{"formula": "YHf2N3", "sg": "I4/mmm", "xc": "AM05", "remark": "doubtful: it includes the strain energy of another functional's geometry", "E_form [eV per atom]": -2.0}